Calculated properties

## Co3Al2B2 [Cmmm]
r²SCAN+DMFT at 600 K with a fixed double counting results
DMFT magnetic-ion character of the band-edge states (lesser of the two edge values, 0 if there is no gap or a broad band defines it): 0.00 %

## TiMn2 [P63/mmc], j: 0.9, double counting: fixed, bands: r2scan, kelvin: 600
r²SCAN+DMFT at 600 K with J = 0.9 eV and a fixed double counting results
DMFT magnetic-ion character of the band-edge states (lesser of the two edge values, 0 if there is no gap or a broad band defines it): 0.00 %

## MgFeGaO4 [Imma], double counting: following, bands: pbesol, kelvin: 600
PBEsol+DMFT at 600 K with no U on the anions results
DMFT magnetic-ion character of the band-edge states (lesser of the two edge values, 0 if there is no gap or a broad band defines it): 0.00 %

## iron cobalt silicide (FeCoSi) [Pnma, no. 62], double counting: fixed, bands: pbesol, kelvin: 600
PBEsol+DMFT at 600 K with a fixed double counting results
DMFT magnetic-ion character of the band-edge states (lesser of the two edge values, 0 if there is no gap or a broad band defines it): 0.00 %